{"compound": "Mg3SeS2", "space_group": "Cc", "method": "G₀W₀@r2SCAN", "fast impact-ionisation onset E_onset (electrons, G0W0) [eV]": 9, "calculated G₀W₀ QP energy gap taken as input to the ionization rates [eV]": 5.07, "hole energy at the onset of rapid impact ionization from G₀W₀ [eV]": 11.1, "electron lifetime τ(E_c + 15 eV) from G_0W_0 [fs]": 0.67}